[DFT (r2SCAN)] Cu58Zr42 amorphous alloy (remark: a learned potential made the glass; not converged): thermopower at 300 K = 3.9 μV/K